GGA-PBE run on Cs2CuF6 in Fm-3m finished: volume of the unit cell (Z = 4) = 764.3 Å³
PET-OMAD-S (machine-learned potential) run on In2Ga3AlP6 in Cm finished: volume of the unit cell = 479.8 Å³, number of formula units Z = 2
PET-OMat-S (machine-learned potential) run on K5Sr2Bi3 in I4/mmm finished: unit-cell volume (Z = 2) = 907.7 Å³
GGA-PBEsol run on SrCo2Ge2 in I4/mmm finished: cell volume = 168.9 Å³, number of formula units Z = 2
r²SCAN+rVV10 run on Ag3ScIn2Te6 in I-42d finished: volume of the unit cell (Z = 4) = 1608 Å³
DFT-LDA run on TiTaN2 in P-6m2 finished: unit cell volume (Z = 1) = 38.98 Å³
SevenNet-0+D3(BJ) (machine-learned potential) run on beta-Sb2Te3 finished: unit cell volume (Z = 4) = 612.4 Å³, volume per atom = 30.62 Å³
GGA-PBEsol run on Nb4CN3 in Pm-3m finished: unit cell volume (Z = 1) = 84.91 Å³, volume per atom = 10.61 Å³
GGA-PBE run on Sb in Pm-3m finished: cell volume = 30.57 Å³, number of atoms in the cell = 1
r²SCAN run on NaCrP2S6 in P21/c finished: volume of the conventional unit cell (40 atoms) = 919.2 Å³
r²SCAN+rVV10 run on Co2GeTe5 in Pnnm finished: cell volume (Z = 4) = 774.4 Å³, volume per atom = 24.20 Å³
r²SCAN+rVV10 run on AuCd2SnBi in P3m1 finished: unit cell volume (5 atoms) = 130.3 Å³
r²SCAN+rVV10 run on ThCBr in C2/m finished: cell volume V = 281.0 Å³, number of atoms in the cell = 12
DFT-LDA run on Zn2GaSe3Br in P1 finished: conventional cell volume = 650.7 Å³, number of atoms in the cell = 28
rev-vdW-DF2 run on K2SeS4 in P21212 finished: cell volume V (14 atoms) = 445.6 Å³, volume per atom = 31.83 Å³
HSE run on Cs2NiCl5 in I4mm finished: unit-cell volume (Z = 2) = 553.9 Å³
PBE0 run on spinel Mg2GeO4 finished: volume of the conventional unit cell (56 atoms) = 561.1 Å³, volume per atom = 10.02 Å³
r²SCAN run on Fe5Ir3 in Cmmm finished: volume of the conventional unit cell = 211.2 Å³, number of atoms in the cell = 16, volume per atom = 13.20 Å³
r²SCAN run on NaPF4 in R-3m finished: cell volume (hexagonal axes, 18 atoms) = 212.7 Å³, volume per atom = 11.82 Å³
MACE-MPA-0 (machine-learned potential) run on ordered CdSe0.75S0.25 in Amm2 finished: volume of the unit cell = 490.0 Å³, number of atoms in the cell = 16
HSE06+D3 run on ordered SbSe0.5S1.5 in Cm finished: volume of the conventional unit cell = 601.9 Å³, number of atoms in the cell = 24
r²SCAN run on Na2Ca2IrO6 in C2/m finished: unit cell volume = 308.7 Å³, number of atoms in the cell = 22
GGA-PBE run on HfTiMoN3 in Pm finished: unit-cell volume = 127.4 Å³, number of formula units Z = 2
r²SCAN run on beta-PtI2 in P21/c finished: unit-cell volume = 418.6 Å³, number of atoms in the cell = 12
r²SCAN+rVV10 run on ZrNbO4 in C2/m finished: unit cell volume = 281.5 Å³, number of formula units Z = 4
revPBE+D3 run on Li2WO4-I finished: conventional cell volume (hexagonal axes) = 1716 Å³, number of atoms in the cell = 126, volume per atom = 13.62 Å³
r²SCAN run on LiAgAu2Ti2O6 in C2 finished: unit-cell volume (24 atoms) = 292.8 Å³, volume per atom = 12.20 Å³
HSE run on TaPd in R-3m finished: unit cell volume (hexagonal axes) = 98.01 Å³, number of formula units Z = 3
GGA-PBE run on GeSi2N4 in Pm finished: volume of the unit cell (14 atoms) = 158.2 Å³, volume per atom = 11.30 Å³
GGA-PBE run on TiNbSe4 in P-4m2 finished: unit cell volume (Z = 1) = 131.2 Å³
r²SCAN run on BeGa2SiN4 in I-4 finished: unit cell volume (Z = 2) = 155.8 Å³
GGA-PBEsol run on RhPdAs in P4/nmm finished: conventional cell volume (Z = 2) = 91.05 Å³